DFT results

At the DFT-PBEsol level, Al_Hg (site 1 of 2) in triclinic ordered Cd0.5Hg0.5Se (#1) (site fraction 1/8) shows a calculated energy separation between the highest filled and lowest empty states of 0.000 eV. According to DFT-PBEsol, neutral V_Na (site 1 of 2) in trigonal ordered Rb0.5K1.5NaAs (#156) (32 atoms/cell) has a calculated energy separation between the highest filled and lowest empty states of 0.000 eV. At the TASK level, Fe_Ta (site 2 of 2) in hexagonal SrTa4O11 (#182) (site fraction 1/8) shows a calculated energy separation between the highest filled and lowest empty states of 0.368 eV. According to r2SCAN+rVV10, neutral V_Ge (site 2 of 3) in triclinic FeGe3 (#2) (32 atoms/cell) (remark: doubtful: the moment doesn't fit the electron count, so bands are partly filled on this k-mesh) has a calculated energy separation between the highest filled and lowest empty states of 0.000 eV. According to HSE06+D3(BJ), rhombohedral Bi8Se5Cl (#160) (intermediate defect pair) has a calculated energy separation between the highest filled and lowest empty states of 0.000 eV. According to DFT-HSE06, a neutral P vacancy (next to 2 Al and 2 In) in In3Al2NP4 (Cm) (30-atom cell) has a calculated energy separation between the highest filled and lowest empty states of 0.000 eV. According to DFT-HSE06, rhombohedral Ti3InN (#166) has a calculated energy separation between the highest filled and lowest empty states of 0.000 eV. According to M08-HX, Br_Cl in cubic Cs2NaUCl6 (#225) (site fraction 1/18) (remark: doubtful) has a calculated energy separation between the highest filled and lowest empty states of 4.520 eV.